When Li2NiBr5 in Cm is calculated with DFT-PBEsol, the total magnetic moment is 0.00 μB per formula unit. We ran DFT (r2SCAN) on KAg4Sb2 in R-3m and found that its total spin moment per formula unit is 0.00 μB. When Ta4MoC4 in I4/m is calculated with DFT (r2SCAN), the magnetic moment is 0.00 μB/formula unit. When VTeF in Cmc21 is calculated with r2SCAN+rVV10, the total magnetic moment is 0.8 μB per formula unit. We ran r2SCAN+U+rVV10 on Be2MnBr6 in Ibam and found that its total spin moment is 0.00 μB per formula unit. We ran DFT (r2SCAN) on BiSc2ZrS2 in P-3m1 and found that its total magnetic moment is 0.00 μB per formula unit. When InGa3O6 in P-1 is calculated with DFT (r2SCAN), the total magnetic moment per formula unit is 0.00 μB. We ran r2SCAN+U on Fe2CrO5 in C2/c and found that its magnetic moment per formula unit is 0.00 μB.